First-principles data

TaCuO3 (R-3)
functional: r²SCAN
remark: elastically unstable
density: 8.40 g/cm3

a-Al0.74B0.26OxNy (N/(N+O) = 0.22)
functional: r2SCAN+rVV10
remark: a learned potential made the glass
density: 2.918 g/cm3
E-modulus: 155.706 GPa
mean cation coordination number: 4.141
mean bond length: 1.753 Å
formation energy per atom (E_form): -2.606 eV per atom

MoNi3Pt4 (I4/mmm)
functional: r²SCAN
density: 16 g/cm3

BeCdAgBS4 (I-4)
functional: r2SCAN+rVV10
density: 4.40 g/cm3
E_hull (compound itself excluded from the hull): 18 meV per atom
cohesive energy E_c: 4.04 eV per atom

V2NbLaSe5 (P21)
functional: r2SCAN+rVV10
density: 6.22 g/cm3
E_hull (compound itself excluded from the hull): 62 meV per atom
cohesive energy E_c: 5.20 eV per atom

amorphous Si79Al21 oxynitride with 70% N
functional: r2SCAN+rVV10
remark: a learned potential made the glass
density: 2.93 g/cm3

copper(II) oxide (CuO) (I41/acd)
functional: r2SCAN+U
density: 6.79 g/cm3
E_hull (compound itself excluded from the hull): 56 meV per atom
expt.: CuO (tenorite, C2/c): density 6.5 g/cm³ (mineral specific gravity)

Zn3Ge (P63/mmc)
functional: r²SCAN
density: 6.990 g/cm3
mean nearest-neighbour distance: 2.688 Å
lattice constant a: 5.398 Å
c-axis lattice parameter: 5.061 Å
average of the 12 shortest interatomic distances from the Zn site: 2.835 Å

amorphous Co76Fe11Zr13 alloy
functional: r²SCAN
remark: a learned potential made the glass
density: 8.365 g/cm3
formation energy per atom (E_form): -0.002 eV per atom

Zn2HgSn2Te5 (R3m)
functional: r²SCAN
density: 5.604 g/cm3
mean nearest-neighbour distance: 2.811 Å
lattice constant a: 4.418 Å
c-axis lattice parameter: 63.47 Å
average of the 4 shortest interatomic distances from the Sn site: 3.131 Å

Al2Mg3Sc2 (Cmmm)
functional: r²SCAN
remark: elastically unstable
density: 2.44 g/cm3

SnPb2C2 (Imm2)
functional: r2SCAN+rVV10
density: 8.724 g/cm3
mean nearest-neighbour distance: 2.221 Å
lattice constant a: 3.054 Å
unit-cell parameter b: 3.555 Å
c-axis lattice parameter: 39.07 Å
mean first-shell distance ⟨R⟩ for the Pb site: 2.619 Å

Tc2Mo2Li3NaO12 (Pn-3)
functional: r2SCAN+U
density: 5.03 g/cm3
E_hull (compound itself excluded from the hull): 70 meV per atom

GaZn2CuSe4 (I-4)
functional: r²SCAN
density: 5.41 g/cm3
E_hull (compound itself excluded from the hull): 6 meV per atom
cohesive energy E_c: 3.18 eV per atom

amorphous Hf55Al25Si13Ti7 oxide
functional: r2SCAN+rVV10
remark: a learned potential made the glass
density: 6.86 g/cm3

PdFe2Sb6 (Pnnm)
functional: r2SCAN+rVV10
density: 8.26 g/cm3
E_hull (compound itself excluded from the hull): 30 meV per atom
cohesive energy E_c: 3.55 eV per atom
density of states at the Fermi level: 0.15 per eV per atom